B2 RuTi was studied in PBEsol, where its cell volume equals 28.22 Å³ and its number of atoms in the cell equals 2.

AgPdSr (space group P6̄m2) was studied in LDA, where its unit cell volume equals 68.28 Å³ and its number of formula units Z equals 1.